Calculated properties

A Cd_Ta center in M-yttrium tantalate (1-in-4 replacement) was studied in MS1, where its net spin moment of the cell equals 3.001 μB and its largest spin moment on one atom equals 0.662 μB.

Rb substituting for Ba in Ba2LaRuO6 in R-3 (1 in 6) was studied in WC (remark: not the ground state), where its net spin moment of the cell equals 8 μB and its largest spin moment on one atom equals 1.761 μB.

Within r2SCAN+rVV10, a Te_Cl center (2-fold site) in H4CdCN2OCl2 in P-1 (1-in-8 replacement) is found to have a net spin moment of the cell of 1 μB and a largest spin moment on one atom of 0.386 μB.

Within r²SCAN, a F_O center (site 2 of 2) in Cu2LaO4Y in P-3m1 (1-in-16 replacement) is found to have a net spin moment of the cell of 1 μB and a largest spin moment on one atom of 0.205 μB.

Within PBEsol+U, a neutral V-on-In antisite in Mg2InVO6 in R3 (40-atom cell) is found to have a net spin moment of the cell of 2 μB and a largest spin moment on one atom of 0.671 μB.

Within r²SCAN, an Ag_Hg center (next to 4 S) in ordered Hg0.25Zn0.75S0.75Se0.25 in P3m1 (doped with 25% silver) (remark: doubtful) is found to have a net spin moment of the cell of 0.491 μB and a largest spin moment on one atom of 0.201 μB.

A Sb_Ru center (site 2 of 3) in Ca2O8Ru3 in P1 (1-in-6 replacement) was studied in r²SCAN, where its net spin moment of the cell equals 5 μB and its largest spin moment on one atom equals 1.243 μB.

A neutral Vac_Na center (site 3 of 3) in Cl6LuNa3 in R3 (30 atoms per supercell) was studied in GGA-PBEsol, where its net spin moment of the cell equals 0.997 μB and its largest spin moment on one atom equals 0.139 μB.

Nb substituting for Cu in CuPN2 in I-42d (1 in 10) was studied in DFT-LDA, where its net spin moment of the cell equals 3.925 μB and its largest spin moment on one atom equals 2.192 μB.

A Ni_As center in AsFO in Cc (1-in-12 replacement) was studied in r2SCAN+rVV10, where its net spin moment of the cell equals 3 μB and its largest spin moment on one atom equals 1.971 μB.

Within GGA-PBEsol, a neutral Vac_Ge center (site 2 of 2) in ordered Zr0.5Ti0.5GeO4 in P2 (24 atoms per supercell) is found to have a net spin moment of the cell of 4 μB and a largest spin moment on one atom of 0.601 μB.

A Cr_V center in CaO5V2 in Pmmn (1-in-8 replacement) was studied in AK13 (remark: not the ground state), where its net spin moment of the cell equals 9 μB and its largest spin moment on one atom equals 2.080 μB.

Within HSE, a Pb_Al center in AlGd3O in C222 (1-in-6 replacement) is found to have a net spin moment of the cell of 0.054 μB and a largest spin moment on one atom of 7.106 μB.